DFT results

At the r2SCAN shifted to the HSE06 gap level, LiLaTh2N4 (Cmcm) shows a computed excess of the optical onset over the energy gap of 0.63 eV, a direct absorption onset at α = 10 μm⁻¹ of 3.31 eV, an α_direct at λ = 589 nm of 0.049 per μm and a theoretical maximum power conversion efficiency of a 0.5 μm thick solar cell from direct absorption of 12.1 %.